According to r²SCAN+rVV10, the Tl2SnTeSe4 (211) surface (space group I4/mcm, no. 140) has a surface energy σ of 0.4 J/m^2.
According to r²SCAN, the RuSeS (201) surface (space group P213, no. 198) has a surface energy σ of 1.4 J/m^2.
At the r²SCAN+rVV10 level, the TlInSe2 (0001) surface (space group R-3m, no. 166) shows a surface energy σ of 0.3 J/m^2.
At the r²SCAN+rVV10 level, the CdBr3Cl2 (100) surface (space group P-1, no. 2) shows a surface energy σ of 0.2 J/m^2.
At the r²SCAN+rVV10 level, the (001) surface of MoGa2 (space group Fddd) shows a surface energy σ of 1.9 J/m^2.
At the r²SCAN level, the (101) surface of AgBiF4 (space group I41/amd) (ending in half a plane of F over Ag) shows a surface energy σ of 0.4 J/m^2.
According to r²SCAN, the (10-11) surface of MnFeGe (space group P-3m1) (ending in half a plane of Mn over Fe) has a surface energy σ of 1.4 J/m^2.
At the SevenNet-l3i5 (machine-learned potential) level, the (100) surface of Mg3Rh2Zn4 (space group C2/m) (12.5 Å film) shows a surface energy σ of 1.1 J/m^2.
At the r²SCAN level, the (10-14) surface of PbMgO3 (space group R3c) (remark: may be polar) shows a surface energy σ of 1.4 J/m^2.
According to r²SCAN, the VCr2MnAl (01-18) surface (space group R3m, no. 160) (remark: may be polar) has a surface energy σ of 2.5 J/m^2.
According to r²SCAN+rVV10, the Laves phase KBi2 (110) surface has a surface energy σ of 0.4 J/m^2.
At the r²SCAN+rVV10 level, the KNbSe2 (0001) surface (space group P63/mmc, no. 194) shows a surface energy σ of 0.7 J/m^2.
At the HSE06 level, the BaCrO4 (100) surface (space group I41/amd, no. 141) (film 7.8 angstroms in thickness) shows a surface energy σ of 0.2 J/m^2.
According to r²SCAN, the Au2Al (110) surface (space group Fm-3m, no. 225) (film 12.7 angstroms in thickness) has a surface energy σ of 0.9 J/m^2.
At the r²SCAN level, the TaNbO4 (100) surface (space group I41/a, no. 88) shows a surface energy σ of 1.1 J/m^2.
At the r²SCAN level, the Zr7NbMo (11-23) surface (space group R3, no. 146) shows a surface energy σ of 1.8 J/m^2.
At the r²SCAN level, the Ta2Fe3Ge (10-14) surface (space group R-3m, no. 166) shows a surface energy σ of 2.7 J/m^2.
At the r²SCAN level, the (001) surface of Sr3W2N6 (space group I4/mmm) (ending in N over Sr) shows a surface energy σ of 0.6 J/m^2.
At the SG4 level, the (100) surface of SrZnBiSb (space group I4/mmm) (11.2 Å film) (remark: doubtful: it includes the strain energy of another functional's geometry) shows a surface energy σ of 0.7 J/m^2.
At the r²SCAN level, the YPd (001) surface (space group Cmcm, no. 63) (outermost layer YPd, subsurface YPd) shows a surface energy σ of 1.3 J/m^2.
At the r²SCAN level, the (112) surface of Pd8In2Sb (space group P4/mmm) shows a surface energy σ of 1.3 J/m^2.
According to r²SCAN+D4, the CuSbS3 (0001) surface (space group R-3, no. 148) has a surface energy σ of 0.2 J/m^2.
At the r²SCAN level, the Ba2ZnO3 (010) surface (space group C2/c, no. 15) (outermost layer a half-occupied layer of Zn4O2, subsurface Ba2O3) shows a surface energy σ of 0.8 J/m^2.
According to HSE06, the (100) surface of CaAuBi2 (space group I4/mmm) (11.7 Å film) (remark: doubtful: it includes the strain energy of another functional's geometry) has a surface energy σ of 0.5 J/m^2.
According to r²SCAN+U, the orthoferrite TbFeO3 (001) surface (outermost layer 2 O, subsurface O) has a surface energy σ of 1.5 J/m^2.
According to r²SCAN+D4, the (010) surface of SbP (space group Cmc21) has a surface energy σ of 0.2 J/m^2.
At the PBEsol level, the FeB-type LaSi (001) surface (film 9.0 angstroms in thickness) shows a surface energy σ of 1.2 J/m^2.
According to r²SCAN+rVV10, the SmSnBi (131) surface (space group Cmcm, no. 63) has a surface energy σ of 0.9 J/m^2.
At the r²SCAN+rVV10 level, the Cs2Rb2O (010) surface (space group Pbam, no. 55) shows a surface energy σ of 0.1 J/m^2.
According to r²SCAN, the Cu2InS3 (111) surface (space group Fdd2, no. 43) has a surface energy σ of 0.5 J/m^2.
At the r²SCAN+rVV10 level, the LaScC (001) surface (space group Pmmn, no. 59) (outermost layer La, subsurface C) shows a surface energy σ of 0.6 J/m^2.
At the r²SCAN level, the CaIn (110) surface (space group Pm-3m, no. 221) (outermost layer CaIn, subsurface CaIn) shows a surface energy σ of 0.7 J/m^2.